DFT (PBE) gives CuPt-ordered Ga2PAs (R3m) a volume of the unit cell (hexagonal axes) of 269.4 Å³ and a number of formula units Z of 3.